Calculated properties

HSE06 predicts that monoclinic InGaS2Te (#9) (remark: doubtful: it includes the strain energy of another functional's geometry) has an energy of mixing from Ga2S2Te and In2S2Te in the I41md structure of 0.357 meV/atom.